We ran LDA on Mg5Ni3O8 [R-3m] (120-degree spin ordering) and found that its maximum atom-resolved spin moment is 1.514 Bohr magnetons and its energy relative to the FM-initialized state is 27.75 meV per Ni atom.
When TaNbSi2As2 [P4mm] is calculated with r2SCAN, the basal-plane ρe-ph at 300 K is 44.78 μΩ-cm, the phonon contribution to the c-axis resistivity at 300 K is 57.47 μΩ-cm, the electron-phonon coupling parameter is 0.222 and the electronic mean free path at T = 300 K is 9.458 nm.
When Rb2LiIrBr6 [P-3m1] (+2.4% biaxial strain in the (11-20) plane, other dimensions held) is calculated with RS-DDH, the calculated E_gap is 4.4 eV.
When Fe8Ge2B3 [Pmmn] is calculated with r2SCAN, the plasma frequency ωp is 2.65 eV, the rms band velocity at the Fermi level is 2.49 ×10⁵ m/s, the figure of merit ρ0λ is 21.4 ×10⁻¹⁶ Ω m², the minimum unscreened plasma frequency is 2.55 eV, the ωp,max is 2.84 eV and the ρλ along the most favorable axis is 15.6 ×10⁻¹⁶ Ω m².
When ZrIr4Sn6 [I-42m] is calculated with r2SCAN, the dNN(Ir–Sn) is 2.59 angstrom and the dNN(Zr–Ir) is 3.08 angstrom.
When Na3Li3CoF8 [C2/m] is calculated with r2SCAN+U, the mean Bader effective charge QB of Na is 0.89 e, the mean Bader effective charge QB of Li is 0.92 e, the mean Bader effective charge QB of Co is 1.48 e and the mean Bader effective charge QB of F is -0.86 e.
We ran r2SCAN on Hf3ZrAg2 [P4mm] and found that its cell volume per atom is 21 Å^3/atom.
We ran r2SCAN on double perovskite Sr2AlTaO6 [Fm-3m] and found that its hull distance is 0.0 meV per atom, its cohesive energy is 6.59 eV/atom, its volumetric mass density is 6.74 g cm⁻³ and its ΔEf with SOC is -3.371 eV/atom.
When Rb2LiRhH6 [P-3m1] is calculated with r2SCAN, the hull distance is 0.0 meV per atom, the cohesive energy is 2.72 eV/atom and the volumetric mass density is 3.15 g cm⁻³.
We ran r2SCAN+rVV10 on Cs2BaThS4 [P2/m] and found that its square root of the per-axis mean-square displacement (MSD) of Cs at 0 K is 0.050 angstrom, its square root of the per-axis mean-square displacement (MSD) of Ba at 0 K is 0.040 angstrom, its square root of the per-axis mean-square displacement (MSD) of Th at 0 K is 0.031 angstrom and its square root of the per-axis mean-square displacement (MSD) of S at 0 K is 0.055 angstrom.
We ran r2SCAN on a (01-12)-oriented CoNi4 surface [R-3m] (terminated by Ni over Ni and Co) and found that its isotropic part of the surface stress tensor (positive for tension) is 2.0 N/m.
When Cu2Mg(PO4)2 [P1] is calculated with r2SCAN, the rms displacement of Cu along the a axis at 298 K is 0.088 angstrom, the rms displacement of Cu along the b axis at 298 K is 0.095 angstrom, the root mean square atomic displacement (Cu, ∥ c, 298 K) is 0.084 angstrom, the rms displacement of Mg along the a axis at 298 K is 0.091 angstrom, the rms displacement of Mg along the b axis at 298 K is 0.086 angstrom and the root mean square atomic displacement (Mg, ∥ c, 298 K) is 0.074 angstrom.